Calculated properties

| formula | symmetry | theory | lattice vibrational free energy at 50 K [meV/atom] | lattice vibrational free energy at 100 K [meV/atom] | lattice vibrational free energy at 200 K [meV/atom] | lattice vibrational free energy at 298 K [meV/atom] | lattice vibrational free energy at 600 K [meV/atom] | lattice vibrational free energy at 1000 K [meV/atom] |
|---|---|---|---|---|---|---|---|---|
| SrAlO(BO₃) | Pccn | r2SCAN meta-GGA | 93 | 91 | 83 | 68 | -8 | -160 |
| Al₃CrS₆ | R3 | r2SCAN meta-GGA | 50 | 49 | 39 | 20 | -76 | -262 |
| ScSi₄B₁₈C | C2/m | r2SCAN meta-GGA | 117 | 117 | 114 | 108 | 63 | -45 |
| MgB₂C₂ | Cmce | r2SCAN meta-GGA | 124 | 123 | 120 | 113 | 66 | -43 |
| Rb₂LiPO₄ | Cmc2₁ | r2SCAN meta-GGA | 72 | 69 | 55 | 34 | -66 | -252 |
| NASICON-type RbTi₂(PO₄)₃ | - | r2SCAN meta-GGA | 89 | 88 | 80 | 65 | -11 | -164 |
| CsV3O8 | P21/m | r2SCAN meta-GGA | 73 | 71 | 60 | 42 | -48 | -222 |
| ZnBeS₂ | P3m1 | r2SCAN meta-GGA | 55 | 53 | 42 | 23 | -73 | -258 |
| cupric selenate | P-1 | r2SCAN meta-GGA | 73 | 71 | 60 | 42 | -47 | -219 |
| Cu2FeSnS4 | P-42m | r2SCAN meta-GGA | 36 | 33 | 15 | -13 | -139 | -367 |
| Fe₂Al₃Si | Fd-3m | r2SCAN meta-GGA | 49 | 48 | 39 | 21 | -75 | -260 |
| BaMg₂FeH₈ | P-3m1 | r2SCAN meta-GGA | 144 | 143 | 137 | 127 | 73 | -43 |
| K2Al2Si3O10 | Fdd2 | r2SCAN meta-GGA | 88 | 86 | 76 | 60 | -21 | -180 |
| FeRuTe₄ | P2/m | r2SCAN meta-GGA | 31 | 28 | 10 | -18 | -149 | -381 |
| Mg₃MoO₆ | R-3 | r2SCAN meta-GGA | 71 | 70 | 63 | 49 | -28 | -186 |
| corundum-type dirhodium trioxide | - | r2SCAN meta-GGA | 77 | 76 | 70 | 58 | -13 | -161 |